Calculated properties

AlLaCu in P4/nmm, No. 129 by HSE06 -> unit-cell volume 132.6 Å³, number of formula units Z 2
Y2HfN3 in P-3m1, No. 164 by rev-vdW-DF2 -> unit-cell volume (Z = 1) 80.06 Å³
Ba7AlTa16O48 in P1, No. 1 by PBEsol -> unit-cell volume 1089 Å³, number of formula units Z 1, volume per atom 15.13 Å³
Sc3TiMnP5 in P3m1, No. 156 by r2SCAN+rVV10 -> unit-cell volume 345.2 Å³, number of formula units Z 2
MgAl7 in P-6m2 by PBE -> unit-cell volume (Z = 1) 137.9 Å³
Ga5NP4 in R3m, No. 160 by MACE-MPA-0 (machine-learned potential) -> unit-cell volume (hexagonal axes) 570.2 Å³, number of atoms in the cell 30, volume per atom 19.01 Å³
ZnPt2In in Pmm2 by LDA -> unit-cell volume (Z = 1) 61.32 Å³
RbCaFe2Cl8 in C2/m, No. 12 by r2SCAN+U+rVV10 -> unit-cell volume 698.2 Å³, number of atoms in the cell 24, volume per atom 29.09 Å³
BeHgZnTe3 in P3m1, No. 156 by PET-OMAD-S (machine-learned potential) -> unit-cell volume (6 atoms) 168.2 Å³
BeAg2PbTe3Se in P1, No. 1 by PET-OMAD-S (machine-learned potential) -> unit-cell volume 229.7 Å³, number of formula units Z 1
BaSr5In2Ga2Sn4 in C2, No. 5 by r2SCAN -> unit-cell volume 934.0 Å³, number of formula units Z 2
YCl3 (yttrium chloride) in P63/mcm, No. 193 by r2SCAN+rVV10 -> unit-cell volume 241.4 Å³, number of formula units Z 2, volume per atom 30.18 Å³